Computed values

RhY6Se5 (space group C2/m, no. 12) was studied in r2SCAN, where its energy above hull equals 0.0 meV/atom, its cohesive energy equals 5.42 eV/atom, its states at Fermi level equals 0.57 per eV per atom, its unenhanced Sommerfeld coefficient equals 16.1 mJ/(mol K²) and its density equals 5.85 g/cm³.
AlCu3P2 (space group Pmm2, no. 25) was studied in PET-MAD, harmonic, on a structure that the potential relaxed and DFT didn't, where its ratio of the lowest phonon gap's upper edge to its lower (1 if there is no gap) by a learned potential equals 1, its zero-point energy by a learned potential equals 40.7 meV per atom and its vibrational entropy at 298 K by a learned potential equals 174.6 J/(mol K).
Hg2CuTi-type GaCoTi2 was studied in PBEsol+DMFT, where its electronic heat capacity coefficient γ equals 42.96 mJ/(mol K²).
Within r2SCAN, GaPtCu2 (space group F-43m, no. 216) is found to have an energy above hull of 43 meV/atom, a cohesive energy of 4.39 eV/atom, a states at Fermi level of 0.31 per eV per atom, an unenhanced Sommerfeld coefficient of 2.92 mJ/(mol K²), a density of 12.32 g/cm³ and a formation energy with spin-orbit coupling of -0.297 eV/atom.